Calculated properties

Q: What does PET-OMat-S+D3(BJ) (machine-learned potential) give for HfZrSi2O8 [I-4m2]?
A: The cell volume is 262.0 Å³ and the number of atoms in the cell is 24.

Q: What does r2SCAN give for Ni₂Pr₂Li [P4/mbm]?
A: The cell volume is 218.8 Å³ and the number of atoms in the cell is 10.

Task: estimate the r2SCAN result for Ni₂NdSb₂ [P4/nmm].
Answer: cell volume (Z = 2) 197.5 Å³

Q: What does HSE06 give for IrC [P63/mmc]?
A: The cell volume (4 atoms) is 39.60 Å³ and the volume per atom is 9.900 Å³.

Task: estimate the r²SCAN+rVV10 result for NpSe2 [Immm].
Answer: cell volume 302.3 Å³, number of atoms in the cell 12 and volume per atom 25.19 Å³

Q: What does r2SCAN give for CdCu₂GeSe₂S₂ [C2]?
A: The cell volume is 341.9 Å³, the number of atoms in the cell is 16 and the volume per atom is 21.37 Å³.

Q: What does r²SCAN+rVV10 give for IrY₂Te [R3̄m]?
A: The cell volume (hexagonal axes, Z = 3) is 314.3 Å³ and the volume per atom is 26.19 Å³.

Q: What does PET-OMat-S (machine-learned potential) give for IrNiGe₂ [P2₁/c]?
A: The cell volume is 236.5 Å³ and the number of atoms in the cell is 16.